Computed values

AuCuPd2Sn4 (space group P-3m1) was studied in MACE-MPA-0 (machine-learned potential), where its unit cell volume (8 atoms) equals 169.0 Å³.
Cs2Hg3Te4 (space group Pbcn) was studied in r2SCAN+rVV10, where its unit cell volume equals 1354 Å³ and its number of atoms in the cell equals 36.
IPb2Sb (space group P3m1) was studied in SCAN, where its volume of the conventional unit cell (4 atoms) equals 160.4 Å³ and its volume per atom equals 40.10 Å³.
Co3Mn4Rh (space group I4/mmm) was studied in r²SCAN, where its unit cell volume (Z = 2) equals 193.8 Å³.
Within GFN1-xTB (tight binding), kawazulite (Bi2SeTe2) is found to have a volume of the unit cell (hexagonal axes, Z = 3) of 426.8 Å³.
Bi4Se3Te3 (space group Cm) was studied in LDA, where its conventional cell volume equals 594.6 Å³ and its number of formula units Z equals 2.
ordered Hf0.5Zr1.5Pd (space group P4mm) was studied in WC, where its unit cell volume equals 116.0 Å³ and its number of atoms in the cell equals 6.
GaAlBN3 (space group C2221) was studied in MACE-MPA-0 (machine-learned potential), where its unit cell volume equals 218.7 Å³, its number of atoms in the cell equals 24 and its volume per atom equals 9.112 Å³.
CoF6K2Ni (space group P4/mmm) was studied in GGA-PBEsol (remark: doubtful: the run may have ended in a false, metastable or unconverged electronic or spin state), where its cell volume (10 atoms) equals 129.4 Å³.
Within PET-OMat-S (machine-learned potential), MoRuSi (space group Pnma) is found to have a cell volume of 169.6 Å³ and a number of formula units Z of 4.
Cl5In2K3 (space group I4/mmm) was studied in mBEEF, where its unit cell volume (20 atoms) equals 656.4 Å³ and its volume per atom equals 32.82 Å³.
Within GGA-PBEsol, fcc La is found to have a unit cell volume (4 atoms) of 136.5 Å³ and a volume per atom of 34.11 Å³.
Bi2K4Mg (space group R-3m) was studied in r²SCAN, where its unit cell volume (hexagonal axes, 21 atoms) equals 1003 Å³.
GaNi3Pt4 (space group I4/mmm) was studied in r²SCAN, where its cell volume equals 215.0 Å³, its number of formula units Z equals 2 and its volume per atom equals 13.44 Å³.
Within r²SCAN, ZnCd3O4 (space group Pm-3m) is found to have a unit cell volume of 98.69 Å³, a number of formula units Z of 1 and a volume per atom of 12.34 Å³.
IrO3Sr (space group C2/c) was studied in r²SCAN, where its cell volume equals 245.6 Å³, its number of atoms in the cell equals 20 and its volume per atom equals 12.28 Å³.